Compound & Symmetry & Theory & Conventional cell volume [Å³] & Number of formula units Z & Volume per atom [Å³] \\
\hline
CaY3Ag4 & #123 & r2SCAN+rVV10 & 188.9 & 1 & 23.61 \\